compound	space group	method	result
cubic K2GeH6	Fm-3m	r2SCAN+rVV10	unit-cell volume 471.2 Å³; number of formula units Z 4
tetragonal HfGa2Al3	P-4m2	SevenNet-0 (machine-learned potential)	unit-cell volume (6 atoms) 107.8 Å³; volume per atom 17.96 Å³
tetragonal SnO2	I-42d	PBEsol	unit-cell volume (Z = 4) 263.7 Å³; volume per atom 21.97 Å³
WRe4Al	F-43m	MACE-MPA-0 (machine-learned potential)	unit-cell volume (Z = 4) 375.3 Å³
tetragonal ordered YP0.5Sb0.5	P4/mmm	PBEsol	unit-cell volume 101.7 Å³; number of atoms in the cell 4
cubic NbSn	Pm-3m	rVV10	unit-cell volume (2 atoms) 41.03 Å³; volume per atom 20.52 Å³
trigonal Ga2AlAs3	P3m1	PBEsol	unit-cell volume (Z = 1) 136.6 Å³; volume per atom 22.77 Å³
orthorhombic K2ZrO3	Pnma	r2SCAN	unit-cell volume 427.0 Å³; number of formula units Z 4; volume per atom 17.79 Å³
hexagonal Ta2V3Si	P63/mmc	revTPSS	unit-cell volume 172.2 Å³; number of atoms in the cell 12
Y2ScZn3	P4/mmm	r2SCAN	unit-cell volume 127.3 Å³; number of atoms in the cell 6
LaAlTe2	P1	PBEsol	unit-cell volume (Z = 1) 112.6 Å³
tetragonal Zr2Hf4TaMoGe4	I4mm	HSE06	unit-cell volume 448.0 Å³; number of atoms in the cell 24